Compound & Symmetry & Functional & Result \\
\hline
Ba$_{2}$AgAu$_{4}$Ge$_{3}$ & No. 115 & r2SCAN & convex hull distance ΔE$_{hull}$ 23 meV atom⁻¹; E$_{coh}$ per atom 3.73 eV per atom; DOS at the Fermi level 0.41 per eV per atom; Sommerfeld parameter γ from the bare DOS at E$_{F}$ 9.6 mJ/(mol K²); calculated density 9.99 g/cm³; spin-orbit-corrected formation energy per atom -0.514 eV per atom \\
Zr$_{3}$Pd$_{2}$PtZn$_{3}$ & No. 189 & r2SCAN & convex hull distance ΔE$_{hull}$ 35 meV atom⁻¹; E$_{coh}$ per atom 4.61 eV per atom; DOS at the Fermi level 0.57 per eV per atom; Sommerfeld parameter γ from the bare DOS at E$_{F}$ 12.06 mJ/(mol K²); calculated density 9.35 g/cm³; spin-orbit-corrected formation energy per atom -0.674 eV per atom \\
Mg$_{2}$PdAgAu$_{4}$ & No. 123 & r2SCAN & convex hull distance ΔE$_{hull}$ 26 meV atom⁻¹; E$_{coh}$ per atom 3.43 eV per atom; DOS at the Fermi level 0.30 per eV per atom; Sommerfeld parameter γ from the bare DOS at E$_{F}$ 5.68 mJ/(mol K²); calculated density 12.92 g/cm³; spin-orbit-corrected formation energy per atom -0.430 eV per atom \\
Cu$_{3}$GeTe$_{4}$ & No. 121 & r2SCAN+rVV10 & convex hull distance ΔE$_{hull}$ 0.0 meV atom⁻¹; E$_{coh}$ per atom 3.43 eV per atom; DOS at the Fermi level 0.41 per eV per atom; Sommerfeld parameter γ from the bare DOS at E$_{F}$ 7.76 mJ/(mol K²); calculated density 6.23 g/cm³; spin-orbit-corrected formation energy per atom -0.111 eV per atom \\
Y4IrCl5 & C2/m & r2SCAN+rVV10 & convex hull distance ΔE$_{hull}$ 33 meV atom⁻¹; E$_{coh}$ per atom 5.17 eV per atom; DOS at the Fermi level 0.35 per eV per atom; Sommerfeld parameter γ from the bare DOS at E$_{F}$ 8.3 mJ/(mol K²); calculated density 4.43 g/cm³; spin-orbit-corrected formation energy per atom -2.015 eV per atom \\
BaAl$_{3}$Br$_{12}$ & No. 161 & r2SCAN+rVV10 & convex hull distance ΔE$_{hull}$ 83 meV atom⁻¹; E$_{coh}$ per atom 3.30 eV per atom; DOS at the Fermi level 0.78 per eV per atom; Sommerfeld parameter γ from the bare DOS at E$_{F}$ 29.4 mJ/(mol K²); calculated density 3.05 g/cm³ \\
Cu$_{6}$Au$_{5}$Sb & No. 71 & r2SCAN & convex hull distance ΔE$_{hull}$ 50 meV atom⁻¹; E$_{coh}$ per atom 3.59 eV per atom; DOS at the Fermi level 0.29 per eV per atom; Sommerfeld parameter γ from the bare DOS at E$_{F}$ 8.2 mJ/(mol K²); calculated density 13.7 g/cm³; spin-orbit-corrected formation energy per atom -0.008 eV per atom \\
TiPdPtGa & I-4m2 & r2SCAN & convex hull distance ΔE$_{hull}$ 42 meV atom⁻¹; E$_{coh}$ per atom 5.12 eV per atom; DOS at the Fermi level 0.31 per eV per atom; Sommerfeld parameter γ from the bare DOS at E$_{F}$ 2.92 mJ/(mol K²); calculated density 11.66 g/cm³; spin-orbit-corrected formation energy per atom -0.782 eV per atom \\